Within the RPA on the bulk modulus (on r²SCAN's orbitals), NiBaO2 in Cmcm is found to have a RPA bulk modulus of 84.2 GPa.